Compound; Space group; Functional; F_vib(50 K) [meV atom⁻¹]; F_vib(100 K) [meV atom⁻¹]; F_vib(200 K) [meV atom⁻¹]; F_vib(298 K) [meV atom⁻¹]; F_vib(600 K) [meV atom⁻¹]; F_vib(1000 K) [meV atom⁻¹]
CdGeN2; I-42d, no. 122; DFT (r2SCAN); 71; 69; 59; 41; -46; -217
Zr3O3N2; Cm, no. 8; DFT (r2SCAN); 69; 68; 60; 45; -36; -200
Ca2CuO2Br2; I4/mmm, no. 139; r2SCAN+rVV10; 41; 38; 22; -4; -125; -343
Sb2Te3; C2/m, no. 12; r2SCAN+rVV10; 15; 6; -27; -72; -255; -558
Gd(NO3)(OH)2; P21, no. 4; r2SCAN+rVV10; 138; 137; 129; 115; 44; -97
BiRuSe; P21/c, no. 14; DFT (r2SCAN); 30; 26; 7; -23; -157; -396
YSbS3; P21/m, no. 11; r2SCAN+rVV10; 34; 30; 13; -16; -144; -374
C14H10HgN6S2; C2/c, no. 15; r2SCAN+rVV10; 184; 182; 173; 161; 101; -17
3R-NbS2; R3m, no. 160; r2SCAN+rVV10; 47; 45; 33; 13; -91; -287
C14H14MnN2O5S2; C2/c, no. 15; r2SCAN+rVV10; 194; 193; 187; 177; 126; 19
SrCoOSe; P63mc, no. 186; DFT (r2SCAN); 39; 35; 18; -10; -135; -359
AlTaO4; I41/a, no. 88; DFT (r2SCAN); 83; 82; 76; 64; -6; -152
Cs2Pd3S4; Fmmm, no. 69; r2SCAN+rVV10; 32; 26; 4; -28; -169; -416
V2GeC; P63/mmc; DFT (r2SCAN); 61; 60; 51; 34; -55; -229
Na3NiF6; P21/c, no. 14; r2SCAN+U; 47; 45; 32; 10; -98; -298
TaRhSn; F-43m, no. 216; DFT (r2SCAN); 30; 26; 8; -22; -156; -393
CaNiP4O12; C2/c, no. 15; r2SCAN+U; 97; 95; 88; 75; 3; -143
SrB2S4; R-3, no. 148; DFT (r2SCAN); 64; 60; 44; 21; -88; -286
BeZnGe2As4; I-42m, no. 121; DFT (r2SCAN); 40; 37; 21; -4; -124; -342
Na6MnSe4; P63mc, no. 186; r2SCAN+rVV10; 25; 20; -3; -37; -185; -442
ordered Sb2Se1.5S1.5; P21/m, no. 11; r2SCAN+rVV10; 25; 19; -5; -41; -193; -455
ordered BeSnAs0.5P1.5; C2, no. 5; DFT (r2SCAN); 53; 51; 39; 18; -84; -276
Ba3Ge2B6O16; P-1, no. 2; DFT (r2SCAN); 99; 97; 89; 76; 4; -140
CsTl2CdCl5; I4/mcm; r2SCAN+rVV10; 16; 6; -28; -74; -259; -565